Computed values

Compound  Space group  Case  Method  E_vac − E_VBM [eV]
Ga₇AlO₁₂  P-1, #2  (001)-oriented surface, terminated by O over 2 Ga, O and O, from the bulk band edges  r2SCAN  7.46